Simulation summary

Formula, Symmetry, Case, Method, Remark, Result
Sc6As2Se3S, No. 12, -, r2SCAN, -, resistivity times mean free path along worst axis 27.3 ×10⁻¹⁶ Ω m²
SrPd4Bi12, Im-3, -, r2SCAN+rVV10, -, states at the Fermi level per eV per atom of its element (Sr 4d) 0.28; states at the Fermi level per eV per atom of its element (Pd 4d) 0.31; states at the Fermi level per eV per atom of its element (Bi 6s) 0.068; states at the Fermi level per eV per atom of its element (Bi 6p) 0.50
ZrZn deposited on BeTe(110), -, -, r2SCAN, -, interface energy 0.20 J/m²
Ga2O3, No. 60, "+2% uniaxial deformation along [001], cell otherwise fixed", r2SCAN, -, "energy relative to the unstrained cell 4.334 meV/atom; uniaxial stress, positive in tension 7.126 GPa"
Y2Ru2Sn2C, No. 12, -, r2SCAN, -, resistivity times mean free path along worst axis 33.8 ×10⁻¹⁶ Ω m²
CoP2O6, No. 15, -, r2SCAN+U, -, "electrons per atom (filled shells, Co 3d) 7.2; band centre from the valence band top (filled shells, Co 3d) -2.17 eV; electrons per atom (filled shells, P 3p) 1.1; band centre from the valence band top (filled shells, P 3p) -6.61 eV; electrons per atom (filled shells, O 2p) 5.0; band centre from the valence band top (filled shells, O 2p) -4.03 eV"
Ba2Ag2S3, No. 12, -, r2SCAN+rVV10 shifted to the HSE06 gap, -, calculated onset above band gap 0.18 eV; onset of direct absorption at 10 per μm 3.08 eV; direct absorption at 589 nm 0.00 per μm; efficiency of an ideal solar cell 0.5 μm thick by direct absorption 14.5 %
GeTeS, No. 14, -, r2SCAN+rVV10, -, formation energy -0.21 eV per atom
K3Mn2I2Cl5, No. 139, -, r2SCAN+U+rVV10, -, quadrupole coupling size (I) 285 MHz; highest NQR line (I) 85.5 MHz
Y2Cu3GaAl4, No. 115, -, r2SCAN, -, states at the Fermi level per eV per atom of its element (Y 4d) 0.69; states at the Fermi level per eV per atom of its element (Cu 3d) 0.088; states at the Fermi level per eV per atom of its element (Ga 4s) 0.024; states at the Fermi level per eV per atom of its element (Ga 4p) 0.20; states at the Fermi level per eV per atom of its element (Al 3p) 0.26
La2MgNi4Sb3, No. 115, -, r2SCAN, -, field gradient Vzz (La) 5.40 ×10²¹ V/m²; field gradient's asymmetry (La) 0.79; quadrupole coupling size (La) 26.9 MHz; highest NQR line (La) 5.38 MHz; field gradient Vzz (Mg) -0.25 ×10²¹ V/m²; field gradient's asymmetry (Mg) 0.00
interface between IrZn and a-HfO2, -, -, r2SCAN with HSE06 band edges, a learned potential made the glass; doubtful, hole barrier 3.871 eV
Mg3Zn4Ga2, No. 12, -, r2SCAN, -, field gradient Vzz (Ga) 6.50 ×10²¹ V/m²; field gradient's asymmetry (Ga) 0.11; quadrupole coupling size (Ga) 26.9 MHz; highest NQR line (Ga) 13.5 MHz
La2Fe2O7, No. 227, -, r2SCAN+U, -, magnetisation 0.67 T; spin polarisation at Fermi level 100 %
Cu2O(111) covered by Ge2ON2(100), -, -, r2SCAN+rVV10 with HSE06 band edges, -, valence offset (film less substrate) -1.77 eV; conduction offset (film less substrate) 0.736 eV
amorphous Nb28.57O71.43, -, "Bi_Nb, site average", HSE06, this method failed its lab check; a learned potential made the glass; only 1 of 6 sites gave a value, effective correlation energy U (charge -1) -1.06 eV
GaAs, -, "interstitial Li (Li_i) diffusion, +1 charge state", HSE06, -, migration barrier (in all three dimensions) 0.52 eV
PbV2O6, No. 12, -, r2SCAN+rVV10, -, isochoric specific heat at 298 K 0.412 J/(g K)
AlZr6N4, No. 63, -, r2SCAN, -, "electrons per atom (filled shells, Al 3p) 2.3; band centre from the Fermi level (filled shells, Al 3p) -2.33 eV; electrons per atom (filled shells, Zr 4d) 2.7; band centre from the Fermi level (filled shells, Zr 4d) -3.10 eV; electrons per atom (filled shells, N 2p) 4.1; band centre from the Fermi level (filled shells, N 2p) -5.13 eV"
orthorhombic Cr2B, -, dilute Mn dopant, r2SCAN, it replaces Cr; with a chemical potential of 0.0 eV for the replaced atom, heat of solution from its element -0.05 eV
Sr2Pd3BiSb4, P-4m2, -, r2SCAN+rVV10, -, interband ε2 (3 eV) 13; interband ε2 (5 eV) 8.3
Ti4V2Sn3C3, No. 15, -, r2SCAN, -, nearest neighbours (V–C) 2.07 Å; nearest neighbours (Ti–C) 2.12 Å; nearest neighbours (Ti–Sn) 2.92 Å
Y3Si2O8Cl, Pnma, "(110) surface, ending in 2 O (out of O3Cl) over OCl (out of O3Cl) and O, from the bulk band edges", r2SCAN, -, surface ionization energy 7.72 eV
NbRhSi, No. 62, -, r2SCAN, -, rms displacement along one axis at 298 K (Nb) 0.058 Å; rms displacement along one axis at 298 K (Rh) 0.055 Å; rms displacement along one axis at 298 K (Si) 0.061 Å
AuIn5Te8, No. 5, -, r2SCAN+rVV10, -, energy above hull 0.0 meV/atom; cohesive energy 3.03 eV/atom; density 6.13 g/cm³; formation energy with spin-orbit coupling -0.374 eV/atom
TbAlB4, No. 65, -, r2SCAN, -, formation energy -0.55 eV per atom
CuAg3Au4, No. 139, -, r2SCAN, -, resistivity times mean free path along worst axis 10.5 ×10⁻¹⁶ Ω m²
MgCdZn3Se5, No. 44, -, PBEsol, -, bulk modulus 58 GPa
amorphous Al2O3-HfO2-TiO2 (molar ratio 38.9:47.2:13.9), -, -, r2SCAN+rVV10, a learned potential made the glass, harmonic heat capacity (100 K) 0.147 J/(g K); harmonic heat capacity (150 K) 0.241 J/(g K); harmonic heat capacity (200 K) 0.322 J/(g K); harmonic heat capacity (250 K) 0.386 J/(g K); harmonic heat capacity (300 K) 0.435 J/(g K); harmonic heat capacity (400 K) 0.501 J/(g K)
CaLa, No. 59, -, r2SCAN, -, "electrons per atom (filled shells, La 5d) 2.6; band centre from the Fermi level (filled shells, La 5d) -0.83 eV; electrons per atom (filled shells, La 4f) 0.1; band centre from the Fermi level (filled shells, La 4f) -0.62 eV"
Sc2Cr4Ga3C3, C2/c, -, r2SCAN, -, mean Bader charge (Sc) 1.62 e; mean Bader charge (Cr) 0.96 e; mean Bader charge (Ga) -0.68 e; mean Bader charge (C) -1.67 e
MoMnCo4, No. 216, -, r2SCAN, -, interband ε2 (3 eV) 24; interband ε2 (5 eV) 8.7